Calculated properties

hexagonal tantalum niobium nitride Ta<sub>2</sub>NbN<sub>3</sub> in P-62m, #189 | DFT-PBEsol | volume of the unit cell (Z = 1): 67.37 Å³
orthorhombic Al1 As2 Ga3 P2 in Amm2, #38 | revPBE | cell volume: 366.3 Å³ | number of formula units Z: 2 | volume per atom: 22.90 Å³
orthorhombic strontium tin selenide Sr<sub>4</sub>Sn<sub>2</sub>Se<sub>9</sub> in Pbam, #55 | r²SCAN+rVV10 | volume of the unit cell (Z = 4): 1664 Å³ | volume per atom: 27.73 Å³
LiAgAl2 in P4/mmm | DFT-PBEsol | unit cell volume: 61.98 Å³ | number of formula units Z: 1
orthorhombic iron nickel phosphide FeNiP<sub>2</sub> in Pmc2<sub>1</sub>, #26 | DFT-r2SCAN | conventional cell volume (Z = 2): 91.92 Å³ | volume per atom: 11.49 Å³
monoclinic cesium cobalt zinc fluoride Cs<sub>4</sub>Co<sub>3</sub>ZnF<sub>12</sub> in C2, #5 | PBE+U | cell volume V: 676.8 Å³ | number of formula units Z: 2
YCrBr in P-3m1 | r²SCAN+rVV10 | cell volume (6 atoms): 157.3 Å³
tetragonal intermetallic VRh<sub>2</sub>Ga in P4/mmm, #123 | DFT-r2SCAN | unit-cell volume: 53.90 Å³ | number of atoms in the cell: 4 | volume per atom: 13.47 Å³
YMg<sub>2</sub> Laves phase | DFT-r2SCAN | cell volume: 312.8 Å³ | number of formula units Z: 4
Mg5Se2Te3 in I-4m2 | DFT-r2SCAN | unit-cell volume (20 atoms): 611.6 Å³
tetragonal uranium nitride chloride in P4/nmm, #129 | DFT-r2SCAN | unit cell volume: 108.8 Å³ | number of formula units Z: 2
monoclinic Ag1 Li2 O4 Si1 in Pc, #7 | DFT-r2SCAN | unit cell volume (16 atoms): 176.8 Å³